Simulation summary

r2SCAN predicts that Ni3Pd12Cu (space group P4/mmm) has a NN Ni–Pd separation of 2.70 angstrom, a Pd–Pd nearest-neighbor distance of 2.70 angstrom and a NN Pd–Cu separation of 2.71 angstrom.
r²SCAN+rVV10 gives orthorhombic GeNb3Te6 (space group Pnma) a NN Ge–Nb separation of 2.75 angstrom, a NN Nb–Te separation of 2.76 angstrom and a NN Ge–Te separation of 2.77 angstrom.
r²SCAN+rVV10 predicts that rhombohedral BaSrAuAl (space group R3m) has a NN Au–Al separation of 2.61 angstrom, a NN Sr–Au separation of 3.32 angstrom and a NN Ba–Al separation of 3.47 angstrom.
r2SCAN predicts that YSc2Sn (space group P4/mmm) has a Sc–Sc nearest-neighbor distance of 3.27 angstrom and a NN Y–Sn separation of 3.27 angstrom.
r²SCAN+rVV10 predicts that C12H17ClN2OS (space group P-1) has a NN H–O separation of 1.00 angstrom, a NN H–N separation of 1.02 angstrom, a NN C–H separation of 1.08 angstrom, a NN C–N separation of 1.32 angstrom, a NN C–O separation of 1.36 angstrom and a C–C nearest-neighbor distance of 1.39 angstrom.
r²SCAN+rVV10 gives monoclinic C5H6FN3O3 (space group P21/m) a NN H–N separation of 1.02 angstrom, a NN C–H separation of 1.08 angstrom, a NN C–O separation of 1.23 angstrom and a NN C–F separation of 1.34 angstrom.
r²SCAN+U gives tetragonal NiPdUO6 (space group P42nm) a NN Pd–O separation of 1.99 angstrom, a NN Ni–O separation of 2.04 angstrom and a NN U–O separation of 2.07 angstrom.
r2SCAN predicts that monoclinic Ti6CoPd5 (space group C2/m) has a NN Ti–Co separation of 2.60 angstrom and a NN Ti–Pd separation of 2.66 angstrom.
r2SCAN gives orthorhombic V2CoNi5 (space group Pbam) a NN V–Co separation of 2.45 angstrom and a Ni–Ni nearest-neighbor distance of 2.48 angstrom.
r²SCAN+rVV10 gives Na2AgSbCl8 (space group P2/m) a NN Sb–Cl separation of 2.39 angstrom, a NN Ag–Cl separation of 2.40 angstrom and a NN Na–Cl separation of 2.65 angstrom.
r²SCAN+U predicts that monoclinic Sc2Ti4O9 (space group Cc) has a NN Ti–O separation of 1.93 angstrom and a NN Sc–O separation of 2.02 angstrom.
r²SCAN+rVV10 predicts that hexagonal WMoSe4 (space group P-6m2) has a NN Mo–Se separation of 2.53 angstrom and a NN W–Se separation of 2.53 angstrom.
r2SCAN predicts that hexagonal Zr3NiIrAuZn3 (space group P-6) has a NN Ni–Zn separation of 2.57 angstrom, a NN Au–Zn separation of 2.61 angstrom, a NN Ir–Zn separation of 2.67 angstrom and a NN Zr–Ni separation of 2.76 angstrom.
r2SCAN gives tetragonal ScFe2RuC (space group P4/mmm) a NN Fe–C separation of 1.96 angstrom, a NN Ru–C separation of 2.03 angstrom and a NN Sc–Ru separation of 2.77 angstrom.
r2SCAN predicts that RbV2SbO8 (space group C2/m) has a NN V–O separation of 1.61 angstrom, a NN Sb–O separation of 1.97 angstrom and a NN Rb–O separation of 2.98 angstrom.
r2SCAN gives hexagonal Sm8CoGa3 (space group P63mc) a NN Sm–Co separation of 2.72 angstrom and a NN Sm–Ga separation of 2.99 angstrom.
r2SCAN gives Ca3PdAg (space group P21/c) a Pd–Pd nearest-neighbor distance of 2.87 angstrom, a NN Ca–Pd separation of 2.89 angstrom and an Ag–Ag nearest-neighbor distance of 2.98 angstrom.
r²SCAN+U+rVV10 predicts that tetragonal Fr2MnI5 (space group I4mm) has a NN Mn–I separation of 2.74 angstrom and a NN Fr–I separation of 4.01 angstrom.
r2SCAN predicts that tetragonal CaYNi4P4 (space group P4/mmm) has a NN Ni–P separation of 2.26 angstrom, a NN Y–P separation of 2.97 angstrom and a NN Ca–P separation of 2.98 angstrom.
r2SCAN gives monoclinic Ca3EuN2I2 (space group Pm) a NN Ca–N separation of 2.50 angstrom, a NN Eu–N separation of 2.55 angstrom and a NN Ca–I separation of 3.25 angstrom.
r2SCAN predicts that orthorhombic Sc3HfRh2 (space group Pmc21) has a NN Hf–Rh separation of 2.56 angstrom and a NN Sc–Rh separation of 2.58 angstrom.
r²SCAN+rVV10 gives VTeS (space group R-3m) a NN V–S separation of 2.34 angstrom and a NN V–Te separation of 2.77 angstrom.
r²SCAN+rVV10 predicts that rhombohedral Cs3Dy3PaS8 (space group R-3m) has a NN Pa–S separation of 2.74 angstrom, a NN Dy–S separation of 2.75 angstrom and a NN Cs–S separation of 3.49 angstrom.
r2SCAN predicts that monoclinic Ag2TiV2Se6 (space group C2/m) has a NN V–Se separation of 2.51 angstrom, a NN Ti–Se separation of 2.54 angstrom and a NN Ag–Se separation of 2.76 angstrom.
r2SCAN gives rhombohedral Ca2Pd3Al (space group R-3m) a NN Pd–Al separation of 2.61 angstrom and a NN Ca–Pd separation of 2.99 angstrom.
r²SCAN+rVV10 gives monoclinic InTi3Te6 (space group P21/m) a NN Ti–Te separation of 2.71 angstrom and a NN In–Te separation of 3.16 angstrom.
r²SCAN+rVV10 predicts that monoclinic BaAu2Sb2 (space group P21/m) has a NN Au–Sb separation of 2.71 angstrom and a NN Ba–Au separation of 3.38 angstrom.
r2SCAN gives cubic LaMgAgGa (space group F-43m) a NN La–Ag separation of 3.10 angstrom, a NN La–Ga separation of 3.10 angstrom and a NN Mg–Ag separation of 3.10 angstrom.
r²SCAN+rVV10 gives monoclinic C12H20F2GeN2O2 (space group C2/c) a NN H–C separation of 1.09 angstrom, a NN C–O separation of 1.26 angstrom, a NN N–C separation of 1.33 angstrom and a NN Ge–F separation of 1.81 angstrom.
r²SCAN+U predicts that KCr3O5 (space group C2/m) has a NN Cr–O separation of 1.93 angstrom and a NN K–O separation of 2.68 angstrom.
r2SCAN predicts that YPt2ZnAl (space group I-4m2) has a NN Pt–Al separation of 2.55 angstrom, a NN Pt–Zn separation of 2.55 angstrom and a NN Y–Pt separation of 3.07 angstrom.
r2SCAN predicts that orthorhombic Mg2SbO2(AsO4) (space group Cmcm) has a NN As–O separation of 1.66 angstrom, a NN Mg–O separation of 1.92 angstrom and a NN Sb–O separation of 2.11 angstrom.